formula, symmetry, case, theory, remark, result
ZrHfCa2O6, "P21/c, No. 14", vanadium atom occupying a Hf lattice site, r²SCAN with HSE06 band edges, -, emission FWHM at 300 K for electron capture in charge state +1 0.66 eV
c-indium oxide, -, "Co(In) defect, crystallographic site 8a located at 0, 0, 0", HSE06, further charges may be stable, emission FWHM at 300 K for electron capture in charge state +1 0.50 eV
SrCa5O6, C2/m, "N on O's site, site 4i at 0.26 0 0.74", r²SCAN with HSE06 band edges, further charges may be stable, emission FWHM at 300 K for electron capture in charge state 0 0.60 eV
chalcopyrite MgSiAs2, I-42d, interstitial Si, r²SCAN with HSE06 band edges, further charges may be stable, emission FWHM at 300 K for electron capture in charge state +2 0.41 eV
Nb3HfO6, "R-3, No. 148", Va(Nb) defect, r²SCAN with HSE06 band edges, further charges may be stable, emission FWHM at 300 K for electron capture in charge state 0 0.45 eV
PbTiO3 (lead titanate), "C2/c, No. 15", "Ni(Ti) defect, Wyck. 4e, frac. coords [0, 0.7, 0.25]", r²SCAN with HSE06 band edges, further charges may be stable, emission FWHM at 300 K for electron capture in charge state -1 0.66 eV
Sr7GeN6, Pbcn, "Ge on N's site, site 8d at 0.04 0.4 0.36", r²SCAN with HSE06 band edges, further charges may be stable, emission FWHM at 300 K for hole capture in charge state -1 0.36 eV
CuY3SiS7, "P63, No. 173", Va(Si) defect, r²SCAN with HSE06 band edges, further charges may be stable, emission FWHM at 300 K for hole capture in charge state -4 0.24 eV